With r2SCAN+rVV10, we obtain for Sr6RhPd in C2/m an electrons per atom (filled shells, Rh 4d) of 9.2, a band centre from the Fermi level (filled shells, Rh 4d) of -1.67 eV, an electrons per atom (filled shells, Pd 4d) of 9.8 and a band centre from the Fermi level (filled shells, Pd 4d) of -2.87 eV. With r2SCAN with spin–orbit coupling, we obtain for C5H2Cl3N in P21/c a valence spin splitting of 0.00 meV, a valence spin splitting coefficient α of 0.00 eV Å, a conduction spin splitting of 0.00 meV and a conduction spin splitting coefficient α of 0.00 eV Å. Calculations on potassium metaarsenate in P-1 with DFT-HSE06 yield a computed least direct gap of 5.37 eV. Calculations on a vacancy on the O sublattice in Ba4Ta2O9 in P63/m (site 6h at 0.47 0.05 0.25) with r2SCAN with HSE06 band edges (remark: From another starting structure this defect rearranged the whole cell, so a lower form exists, its energies are upper limits, and its levels may be wrong) yield a zero phonon line (hole capture at charge +1) of 3.18 eV, a relaxation energy (hole capture at charge +1) of 1.20 eV, a mean phonon energy (hole capture at charge +1) of 49 meV, a lower bound on the Huang Rhys factor (hole capture at charge +1) of 24.4, a classical barrier to nonradiative capture (hole capture at charge +1) of 0.82 eV and an emission peak if radiative (hole capture at charge +1) of 1.98 eV.